Computed values

According to r²SCAN, Ca₄PdAg₂ [R3̄m] has an E_form of -0.34 eV atom⁻¹. According to r2SCAN+rVV10, dichromium pentafluoride (Cr₂F₅) [C2/c] has a bulk modulus K of 54 GPa. According to r²SCAN, Pd₄Bi₃ [I4/mmm] has a plasma frequency ωp of 5.31 eV, an rms band velocity at the Fermi level of 8.87 ×10⁵ m/s, a ρ·λ of 16.1 ×10⁻¹⁶ Ω m², a lowest plasma frequency ωp of 4.66 eV, a max. plasma freq. of 5.61 eV and a ρλ product along the best axis of 14.7 ×10⁻¹⁶ Ω m². At the r²SCAN level, CsTlZnF₄ [P2₁/m] shows a convex hull distance ΔE_hull of 65 meV/atom, a cohesive energy of the solid of 3.58 eV atom⁻¹, a mass density of 5.68 g/cm^3 and a formation energy with SOC of -2.444 eV atom⁻¹. At the r²SCAN level, Y₄SiSe₃ [Cmmm] shows an average interband ε₂ between 800 and 2500 nm of 5.6. According to r²SCAN, EuPuF₆ [Fm3̄m] has a magnetic moment per atom of 1.38 μ_B/atom. At the r2SCAN+rVV10 level, BaYS2 [R3m] shows an average Bader charge of Ba of 1.19 e, an average Bader charge of Y of 1.88 e and an average Bader charge of S of -1.53 e. According to r²SCAN, Co₂GeS₄ [Pmn2₁] has a volume of 20.4 A^3/atom.